Zn₂Pt₄Hf₃ (#12); r2SCAN; plasma energy ħω_p: 3.27 eV; r.m.s. Fermi speed: 3.78 ×10⁵ m/s; product of resistivity and mean free path: 18.2 ×10⁻¹⁶ Ω m²; minimum unscreened plasma frequency: 2.78 eV; maximum plasma energy ħω_p: 3.78 eV; product of bulk resistivity and mean free path (ρ0λ) along the optimal axis: 13.4 ×10⁻¹⁶ Ω m²
CuGa2S4 (P-42m); r2SCAN; plasma energy ħω_p: 2.04 eV; r.m.s. Fermi speed: 2.68 ×10⁵ m/s; product of resistivity and mean free path: 34.5 ×10⁻¹⁶ Ω m²; minimum unscreened plasma frequency: 0.91 eV; maximum plasma energy ħω_p: 2.42 eV; product of bulk resistivity and mean free path (ρ0λ) along the optimal axis: 24.9 ×10⁻¹⁶ Ω m²